Calculated properties

When Ga2B6N5P3 (space group #156) is calculated with GGA-PBEsol, the unit cell volume is 150.9 Å³ and the number of formula units Z is 1.
We ran r²SCAN+SOC on Al3Ru6TaZr2 (space group #65) and found that its cell volume V is 361.7 Å³, its number of formula units Z is 2 and its volume per atom is 15.07 Å³.
When SiGe4C (space group Cm) is calculated with r²SCAN, the unit cell volume (12 atoms) is 219.2 Å³ and the volume per atom is 18.26 Å³.
We ran r²SCAN on Ni5CoFe2 (space group #65) and found that its unit cell volume (Z = 2) is 173.7 Å³.
We ran optB86b-vdW on TiAl5 (space group C2/m) and found that its conventional cell volume (12 atoms) is 195.4 Å³.
When Ag3Cu5Pd (space group #44) is calculated with N12, the unit cell volume is 250.3 Å³ and the number of atoms in the cell is 18.
We ran r²SCAN on NiPd14In (space group Amm2) and found that its unit cell volume (32 atoms) is 480.6 Å³.
When Fe2SSe (space group #99) is calculated with rev-vdW-DF2, the volume of the conventional unit cell is 68.03 Å³ and the number of formula units Z is 1.
When AgZrHfMg (space group #99) is calculated with r²SCAN, the unit cell volume is 83.88 Å³, the number of formula units Z is 1 and the volume per atom is 20.97 Å³.
When W3Nb2C2N3 (space group #6) is calculated with LDA, the volume of the unit cell (Z = 1) is 102.2 Å³ and the volume per atom is 10.22 Å³.
We ran HSE06 on Zn2Ba (space group #74) and found that its conventional cell volume is 324.0 Å³, its number of formula units Z is 4 and its volume per atom is 27.00 Å³.
We ran r²SCANh on wolframite-type gallium tantalate (space group #13) and found that its unit cell volume is 126.2 Å³ and its number of atoms in the cell is 12.
When tetragonal Nb5Ge3 is calculated with PET-OMAD-S (machine-learned potential), the unit-cell volume (32 atoms) is 526.9 Å³.
When Ag2AlO4 (space group I41/a) is calculated with r²SCAN, the volume of the unit cell (28 atoms) is 312.3 Å³.
We ran r²SCAN on MnCoP (space group F-43m) and found that its conventional cell volume is 153.5 Å³ and its number of atoms in the cell is 12.
We ran GGA-PBE on TiSnO4 (space group Cmmm) and found that its conventional cell volume (12 atoms) is 139.1 Å³ and its volume per atom is 11.59 Å³.
When potassium pentafluoroaluminate (space group #123) is calculated with PET-MAD-S 1.6 (machine-learned potential), the unit cell volume is 128.3 Å³ and the number of formula units Z is 1.
We ran rev-vdW-DF2 on AlSeF (space group #12) and found that its volume of the unit cell is 229.2 Å³, its number of formula units Z is 4 and its volume per atom is 19.10 Å³.
When Ta4C5 (space group I4/m) is calculated with GGA-PBEsol, the unit cell volume (18 atoms) is 213.0 Å³ and the volume per atom is 11.83 Å³.
When Y4ZrSi3 (space group P-31m) is calculated with GGA-PBEsol, the volume of the unit cell is 362.6 Å³ and the number of atoms in the cell is 16.
When GeSn6C (space group #156) is calculated with optB86b-vdW, the unit cell volume is 231.9 Å³ and the number of formula units Z is 1.
We ran rMS-RPBEl on ferrous oxide (space group #139) (remark: not the ground state) and found that its cell volume V (Z = 2) is 40.81 Å³ and its volume per atom is 10.20 Å³.
When La6YMg2 (space group Fmmm) is calculated with r²SCAN, the volume of the conventional unit cell (36 atoms) is 1254 Å³.
We ran rVV10 on Ti2S3Te (space group P3m1) and found that its unit cell volume (6 atoms) is 129.7 Å³.